DFT results

r²SCAN gives Th2Cr2C3 (thorium chromium carbide) [C2/m] an absolute value of the spin moment μS at the Cr site (SOC included) of 1.31 μB.